Simulation summary

- Al2Ba3N4 [Pnna, no. 52]: r2SCAN with spin–orbit coupling valence spin splitting 0.00 meV, valence spin splitting coefficient α 0.00 eV Å, conduction spin splitting 0.00 meV, conduction spin splitting coefficient α 0.00 eV Å
- Rb2NaNp3O12 [R-3m]: r2SCAN with spin–orbit coupling valence spin splitting 0.00 meV, valence spin splitting coefficient α 0.00 eV Å, conduction spin splitting 0.00 meV, conduction spin splitting coefficient α 0.00 eV Å
- InS [P-6m2, no. 187]: r2SCAN with spin–orbit coupling valence spin splitting 0.00 meV, conduction spin splitting 0.00 meV
- HgTl4F4 [I4/m, no. 87]: r2SCAN with spin–orbit coupling valence spin splitting 0.00 meV, valence spin splitting coefficient α 0.00 eV Å, conduction spin splitting 0.00 meV, conduction spin splitting coefficient α 0.00 eV Å